{"formula": "intermetallic Rh₄Ga₃Sn", "sg": "I4/mmm", "xc": "r²SCAN", "mean Bader charge (Rh) [e]": -0.66, "mean Bader charge (Ga) [e]": 0.62, "mean Bader charge (Sn) [e]": 0.76}
{"formula": "Ni2CoTe4", "sg": "Imma", "xc": "r²SCAN", "mean Bader charge (Ni) [e]": 0.06, "mean Bader charge (Co) [e]": 0.15, "mean Bader charge (Te) [e]": -0.07}